First-principles data

Compound & Symmetry & Method & Remark & Result \\
\hline
In$_{4}$NP$_{3}$ & R3m & PBEsol & - & cell volume V (hexagonal axes) 546.8 Å³; number of formula units Z 3 \\
intermetallic Sc$_{2}$PdAg & Fm-3m & HSEsol & - & cell volume 295.0 Å³; number of atoms in the cell 16; volume per atom 18.44 Å³ \\
LiIrO$_{2}$ (lithium iridium oxide) & R-3m & PBEsol & - & volume of the conventional unit cell (hexagonal axes) 117.1 Å³; number of atoms in the cell 12; volume per atom 9.756 Å³ \\
Fe2NiSi & Imm2 & PBEsol & - & conventional cell volume 86.14 Å³; number of atoms in the cell 8 \\
intermetallic Ba$_{3}$Ir$_{4}$Zn$_{2}$ & C2/m & r2SCAN & - & conventional cell volume (18 atoms) 437.4 Å³ \\
intermetallic TiNi$_{2}$Al$_{5}$ & P2/m & HSE12s & - & volume of the unit cell 112.4 Å³; number of atoms in the cell 8 \\
Y2Au & Pnma & r2SCAN & - & cell volume (12 atoms) 317.2 Å³ \\
Na$_{3}$BS$_{3}$ & C2/c & LDA & - & unit-cell volume 539.4 Å³; number of atoms in the cell 28; volume per atom 19.26 Å³ \\
CaAl$_{2}$S$_{4}$ (calcium aluminum sulfide) & P-42m & r2SCAN & - & volume of the conventional unit cell 174.3 Å³; number of atoms in the cell 7 \\
intermetallic NbCo$_{2}$Cu & Immm & PET-OMat-S (machine-learned potential) & - & unit cell volume (Z = 2) 100.6 Å³ \\
Tl$_{4}$Ho$_{3}$PuS$_{8}$ (thallium holmium plutonium sulfide) & R-3m & r2SCAN+rVV10 & - & unit-cell volume (hexagonal axes, Z = 3) 1236 Å³ \\
SnMg$_{2}$SiN$_{4}$ & Pc & PBEsol & - & unit cell volume 195.7 Å³; number of atoms in the cell 16 \\
MoFe7 & P-6m2 & r2SCAN & doubtful: it relaxed to a cell whose proportions differ from the given one's by over 8% & volume of the conventional unit cell (8 atoms) 99.86 Å³ \\
Mg$_{3}$Cd$_{2}$ZnS$_{6}$ (magnesium cadmium zinc sulfide) & P-4m2 & PET-OMat-S (machine-learned potential) & - & unit cell volume (Z = 1) 282.9 Å³ \\
intermetallic Ti$_{3}$Co$_{2}$Cu & P-3m1 & SevenNet-l3i5 (machine-learned potential) & - & unit-cell volume 80.04 Å³; number of atoms in the cell 6 \\
Ca2Ti3O8 & C2/m & r2SCAN & - & unit cell volume 319.5 Å³; number of atoms in the cell 26 \\
AlO$_{3}$Ti & R3c & SevenNet-0 (machine-learned potential) & - & conventional cell volume (hexagonal axes) 294.4 Å³; number of formula units Z 6; volume per atom 9.813 Å³ \\
Na$_{3}$Ca$_{3}$AlAs$_{4}$ (sodium calcium aluminum arsenide) & P6$_{3}$mc & r2SCAN+rVV10 & - & unit cell volume (22 atoms) 543.2 Å³ \\
YHfN$_{2}$ (yttrium hafnium nitride) & R-3m & LDA & - & cell volume (hexagonal axes, 12 atoms) 148.0 Å³ \\
Ca$_{2}$Co$_{3}$O$_{8}$ (calcium cobalt oxide) & C2/m & PBEsol & - & unit cell volume (Z = 2) 284.2 Å³ \\
TiWO$_{5}$ (titanium tungsten oxide) & Amm2 & PBE & - & volume of the unit cell 186.1 Å³; number of formula units Z 2; volume per atom 13.29 Å³ \\
Sc$_{6}$ZrAs$_{3}$ (scandium zirconium arsenide) & P6$_{3}$mc & r2SCAN & - & unit cell volume (Z = 2) 420.8 Å³ \\
GaBNP & P3m1 & SCAN & - & volume of the conventional unit cell 46.99 Å³; number of formula units Z 1; volume per atom 11.75 Å³ \\
Zn$_{2}$Cd$_{3}$Se$_{2}$Te$_{3}$ & Imm2 & Stillinger-Weber (force field) & - & unit cell volume (20 atoms) 581.9 Å³; volume per atom 29.10 Å³ \\
Ba$_{3}$Sc$_{2}$ZrO$_{9}$ (barium scandium zirconium oxide) & P-3m1 & MACE-MPA-0 (machine-learned potential) & - & unit cell volume (15 atoms) 225.9 Å³ \\
YNiSb2 & P4/nmm & r2SCAN+rVV10 & - & conventional cell volume (Z = 2) 175.5 Å³ \\
AcGaThN$_{2}$ (actinium gallium thorium nitride) & P2$_{1}$/m & r2SCAN & - & unit cell volume (Z = 2) 187.5 Å³ \\
intermetallic Ti$_{10}$CuSn$_{6}$ & P-31m & PBEsol & - & unit cell volume 306.0 Å³; number of atoms in the cell 17 \\
AlGaNAs & P3m1 & PET-OMat-S (machine-learned potential) & - & unit-cell volume 68.20 Å³; number of formula units Z 1; volume per atom 17.05 Å³ \\
V$_{2}$KRbCs$_{2}$O$_{7}$ & C2/m & r2SCAN & - & cell volume 519.2 Å³; number of atoms in the cell 26 \\
KLaSn2O6 & Imm2 & r2SCAN & - & volume of the conventional unit cell 265.7 Å³; number of formula units Z 2 \\
La$_{4}$SiO$_{2}$ & Cmcm & r2SCAN & - & conventional cell volume (Z = 4) 635.9 Å³ \\